Calculated properties

According to r2SCAN+rVV10, BaPtAs2 (Cm) has a maximum ρλ over the transport axes of 361 ×10⁻¹⁶ Ω m².
According to DFT-r2SCAN, Ca8Mg2Zn (C2/m) has a maximum ρλ over the transport axes of 21.1 ×10⁻¹⁶ Ω m².
At the DFT-r2SCAN level, AgGa2In8 (Immm) shows a maximum ρλ over the transport axes of 10.4 ×10⁻¹⁶ Ω m².
At the DFT-r2SCAN level, In2Ni2Y (P4/nmm) shows a maximum ρλ over the transport axes of 20.9 ×10⁻¹⁶ Ω m².
According to DFT-r2SCAN, CaHf4Rh5 (P4/mmm) has a maximum ρλ over the transport axes of 18.5 ×10⁻¹⁶ Ω m².
According to DFT-r2SCAN, AlPd3Zn2 (Cmmm) has a maximum ρλ over the transport axes of 9.96 ×10⁻¹⁶ Ω m².
According to DFT-r2SCAN, ScTa2C3 (Immm) has a maximum ρλ over the transport axes of 16.4 ×10⁻¹⁶ Ω m².
At the DFT-r2SCAN level, YPtAuGa2 (P4/nmm) shows a maximum ρλ over the transport axes of 31.9 ×10⁻¹⁶ Ω m².
According to DFT-r2SCAN, AgMg3Pd12 (P4/mmm) has a maximum ρλ over the transport axes of 9.74 ×10⁻¹⁶ Ω m².
According to DFT-r2SCAN, HfIn2Pd8 (C2/m) has a maximum ρλ over the transport axes of 18.7 ×10⁻¹⁶ Ω m².
According to DFT-r2SCAN, CrMnN2 (I-42d) has a maximum ρλ over the transport axes of 68.3 ×10⁻¹⁶ Ω m² and a spin polarization of the current of 82 %.
At the DFT-r2SCAN level, AlNi9Si2 (P4/mmm) shows a maximum ρλ over the transport axes of 25.0 ×10⁻¹⁶ Ω m² and a spin polarization of the current of 6 %.
At the DFT-r2SCAN level, FeGe2In3La3 (P-62m) shows a maximum ρλ over the transport axes of 58.0 ×10⁻¹⁶ Ω m².
According to DFT-r2SCAN, Y2ZrIn3 (P4/mmm) has a maximum ρλ over the transport axes of 29.8 ×10⁻¹⁶ Ω m².
According to DFT-r2SCAN, BaIrNiP2 (I-4m2) has a maximum ρλ over the transport axes of 27.5 ×10⁻¹⁶ Ω m².
According to r2SCAN+rVV10, Ba3La2Te6Y (C2/m) has a maximum ρλ over the transport axes of 27.7 ×10⁻¹⁶ Ω m².
According to DFT-r2SCAN, Al2Ga7Mg2 (P-1) has a maximum ρλ over the transport axes of 18.1 ×10⁻¹⁶ Ω m².
At the DFT-r2SCAN level, In4IrPtY2 (Amm2) shows a maximum ρλ over the transport axes of 17.9 ×10⁻¹⁶ Ω m².
According to DFT-r2SCAN, CaIn5Rh2 (Immm) has a maximum ρλ over the transport axes of 25.8 ×10⁻¹⁶ Ω m².
According to DFT-r2SCAN, Sc6AsP3 (P21/m) has a maximum ρλ over the transport axes of 63.4 ×10⁻¹⁶ Ω m².
At the DFT-r2SCAN level, Sc8Zr (Fmm2) shows a maximum ρλ over the transport axes of 37.9 ×10⁻¹⁶ Ω m² and a spin polarization of the current of 29 %.
At the DFT-r2SCAN level, BiPd2Zn (P4/mmm) shows a maximum ρλ over the transport axes of 16.2 ×10⁻¹⁶ Ω m².
At the DFT-r2SCAN level, RuYZn2 (P21/m) shows a maximum ρλ over the transport axes of 31.1 ×10⁻¹⁶ Ω m².
At the r2SCAN+rVV10 level, Ag2Br8NaSb (P2/m) shows a maximum ρλ over the transport axes of 84.3 ×10⁻¹⁶ Ω m² and a spin polarization of the current of -14 %.
At the DFT-r2SCAN level, Nb3STe (P21/m) shows a maximum ρλ over the transport axes of 34.2 ×10⁻¹⁶ Ω m².
At the DFT-r2SCAN level, AlFe8Ta3 (P3m1) shows a maximum ρλ over the transport axes of 24.6 ×10⁻¹⁶ Ω m² and a spin polarization of the current of -11 %.
At the DFT-r2SCAN level, Pd3PtCu (P21/m) shows a maximum ρλ over the transport axes of 16.6 ×10⁻¹⁶ Ω m² and a spin polarization of the current of 28 %.
At the DFT-r2SCAN level, GeLaPt (I41md) shows a maximum ρλ over the transport axes of 28.9 ×10⁻¹⁶ Ω m².
At the DFT-r2SCAN level, Al2Au9Ca3 (Immm) shows a maximum ρλ over the transport axes of 21.7 ×10⁻¹⁶ Ω m².
At the DFT-r2SCAN level, ordered W0.75Mo0.25Fe2 (P3m1) shows a maximum ρλ over the transport axes of 16.1 ×10⁻¹⁶ Ω m² and a spin polarization of the current of -5 %.
According to DFT-r2SCAN, PdPt2Zn3 (P4/mmm) has a maximum ρλ over the transport axes of 13.9 ×10⁻¹⁶ Ω m².
According to DFT-r2SCAN, As2Bi2Sc5 (Cmce) has a maximum ρλ over the transport axes of 46.7 ×10⁻¹⁶ Ω m² and a spin polarization of the current of 36 %.